Computed values

1. RuCoAl2 (space group P4/mmm): SevenNet-0 (machine-learned potential) volume of the conventional unit cell 50.74 Å³, number of formula units Z 1
2. HoTiGe (space group P4/nmm): r2SCAN meta-GGA volume of the conventional unit cell 124.2 Å³, number of formula units Z 2